Hg3ZnTe4 [Amm2] by HSE06 hybrid DFT -> volume 33.5 Å³ per atom
HgGaAsCl₂ [Fddd, #70] by r2SCAN meta-GGA -> calculated Eg^dir 2.26 eV